DFT results

titanium monocarbide (No. 186) | MACE-MPA-0 (machine-learned potential) | conventional cell volume: 95.84 Å³ | number of formula units Z: 4
AuCNS (No. 186) | PET-MAD-S 1.6 (machine-learned potential) | conventional cell volume (8 atoms): 171.4 Å³ | volume per atom: 21.43 Å³
TaBeB (No. 187) | r2SCAN | conventional cell volume: 29.61 Å³ | number of formula units Z: 1 | volume per atom: 9.870 Å³
cotunnite-type calcium difluoride | r2SCAN | conventional cell volume (12 atoms): 148.0 Å³ | volume per atom: 12.34 Å³